Simulation summary

| Compound | Symmetry | Functional | Result |
|---|---|---|---|
| B<sub>2</sub>Ir<sub>3</sub>Th | P6/mmm, No. 191 | r2SCAN | volume of the unit cell 83.64 Å³; number of formula units Z 1; volume per atom 13.94 Å³ |
| AsAuO<sub>7</sub>P<sub>2</sub> | C2, No. 5 | PBEsol | unit cell volume 280.2 Å³; number of formula units Z 2; volume per atom 12.73 Å³ |